First-principles data

When holes in NaGe2N3 (space group Cmc21, orthorhombic) is calculated with HSE06 + spin-orbit coupling, the highest power factor over relaxation time (300 K) is 29 ×10¹⁰ W/(m K² s), the highest power factor over relaxation time (600 K) is 45 ×10¹⁰ W/(m K² s) and the highest power factor over relaxation time (900 K) is 47 ×10¹⁰ W/(m K² s).
When holes in ilmenite CdTiO3 (space group R-3) is calculated with HSE06 + spin-orbit coupling, the highest power factor over relaxation time (300 K) is 49 ×10¹⁰ W/(m K² s), the highest power factor over relaxation time (600 K) is 65 ×10¹⁰ W/(m K² s) and the highest power factor over relaxation time (900 K) is 66 ×10¹⁰ W/(m K² s).
We ran r²SCAN + spin-orbit coupling on holes in Sr3Ge2B6O16 (space group P-1, triclinic) (remark: The holes are so heavy that they may hop rather than move in bands, which the calculation assumes) and found that its highest power factor over relaxation time (300 K) is 6.2 ×10¹⁰ W/(m K² s), its highest power factor over relaxation time (600 K) is 7.0 ×10¹⁰ W/(m K² s) and its highest power factor over relaxation time (900 K) is 6.7 ×10¹⁰ W/(m K² s).
We ran HSE06 + spin-orbit coupling on n-type carriers in tricalcium aluminate (space group I4/mmm, tetragonal) and found that its highest power factor over relaxation time (300 K) is 6.3 ×10¹⁰ W/(m K² s), its highest power factor over relaxation time (600 K) is 18 ×10¹⁰ W/(m K² s) and its highest power factor over relaxation time (900 K) is 29 ×10¹⁰ W/(m K² s).